Computed values

Crystal & Symmetry & Method & Cell volume (16 atoms) [Å³] & Volume per atom [Å³] \\
\hline
ordered Hf0.5Zr0.5C & P3m1 & MACE-MPA-0 (machine-learned potential) & 206.8 & 12.92 \\